Calculated properties

## LiDyP$_4$O$_{12}$ (C2/c), at 300 K
r²SCAN results
upper cut-off frequency enclosing 50% of the integrated spectral thermal conductivity κ(ω) for 100 nm grains: 63 cm-1
upper cut-off frequency enclosing 90% of the integrated spectral thermal conductivity κ(ω) for 100 nm grains: 331 cm-1

## CaO$_2$ (Immm), at 300 K
r²SCAN results
upper cut-off frequency enclosing 50% of the integrated spectral thermal conductivity κ(ω) for 100 nm grains: 159 cm-1
upper cut-off frequency enclosing 90% of the integrated spectral thermal conductivity κ(ω) for 100 nm grains: 282 cm-1

## Sr$_2$GdO$_4$ (Pbam), at 600 K
r²SCAN results
upper cut-off frequency enclosing 50% of the integrated spectral thermal conductivity κ(ω) for 100 nm grains: 74 cm-1
upper cut-off frequency enclosing 90% of the integrated spectral thermal conductivity κ(ω) for 100 nm grains: 180 cm-1

## LiMn(CO$_3$)$_2$ (P$\bar{1}$), at 300 K
r²SCAN+U results
upper cut-off frequency enclosing 50% of the integrated spectral thermal conductivity κ(ω) for 100 nm grains: 115 cm-1
upper cut-off frequency enclosing 90% of the integrated spectral thermal conductivity κ(ω) for 100 nm grains: 262 cm-1

## SnSi$_2$S$_6$ (C2/c), at 300 K
r²SCAN results
upper cut-off frequency enclosing 50% of the integrated spectral thermal conductivity κ(ω) for 100 nm grains: 46 cm-1
upper cut-off frequency enclosing 90% of the integrated spectral thermal conductivity κ(ω) for 100 nm grains: 138 cm-1

## α-Nd$_2$S$_3$, at 300 K
r²SCAN results
upper cut-off frequency enclosing 50% of the integrated spectral thermal conductivity κ(ω) for 100 nm grains: 63 cm-1
upper cut-off frequency enclosing 90% of the integrated spectral thermal conductivity κ(ω) for 100 nm grains: 135 cm-1

## Mn$_2$Si(P$_2$O$_7$)$_2$ (C2/c), at 600 K
r²SCAN+U results
upper cut-off frequency enclosing 50% of the integrated spectral thermal conductivity κ(ω) for 100 nm grains: 77 cm-1
upper cut-off frequency enclosing 90% of the integrated spectral thermal conductivity κ(ω) for 100 nm grains: 615 cm-1

## LuGaO$_3$ (P6$_3$cm), at 300 K
r²SCAN results
upper cut-off frequency enclosing 50% of the integrated spectral thermal conductivity κ(ω) for 100 nm grains: 81 cm-1
upper cut-off frequency enclosing 90% of the integrated spectral thermal conductivity κ(ω) for 100 nm grains: 179 cm-1

## PbAc$_3$Ga$_5$O$_{14}$ (P321), at 300 K
r²SCAN results
upper cut-off frequency enclosing 50% of the integrated spectral thermal conductivity κ(ω) for 100 nm grains: 55 cm-1
upper cut-off frequency enclosing 90% of the integrated spectral thermal conductivity κ(ω) for 100 nm grains: 311 cm-1

## KNiIO$_6$ (P312), at 600 K
r²SCAN results
upper cut-off frequency enclosing 50% of the integrated spectral thermal conductivity κ(ω) for 100 nm grains: 92 cm-1
upper cut-off frequency enclosing 90% of the integrated spectral thermal conductivity κ(ω) for 100 nm grains: 321 cm-1

## Sr$_3$TaAs$_3$O (Pnma), at 600 K
r²SCAN+rVV10 results
upper cut-off frequency enclosing 50% of the integrated spectral thermal conductivity κ(ω) for 100 nm grains: 46 cm-1
upper cut-off frequency enclosing 90% of the integrated spectral thermal conductivity κ(ω) for 100 nm grains: 93 cm-1

## LaGaSe2 (Cm), at 600 K
r²SCAN+rVV10 results
upper cut-off frequency enclosing 50% of the integrated spectral thermal conductivity κ(ω) for 100 nm grains: 49 cm-1
upper cut-off frequency enclosing 90% of the integrated spectral thermal conductivity κ(ω) for 100 nm grains: 110 cm-1